DFT results

R-3m AgScO2(01-12) on Pm-3m BaSnO3(100) by r²SCAN+rVV10 → ideal work of separation 1.23 J/m^2, d$_{min}$ (film–substrate) 2.06 Å, interface dipole 0.194 eV
Tl2CdSnTe4 (I-42m) by PET-OMat-S (machine-learned potential) → lowest q = 0 optical phonon frequency ν$_{opt}$ (minus sign if imaginary) 18.81 cm⁻¹